DFT results

Q: What does r²SCAN+rVV10 give for Hg3AsBr3 [Pnma]?
A: The volume of the conventional unit cell (28 atoms) is 807.8 Å³ and the volume per atom is 28.85 Å³.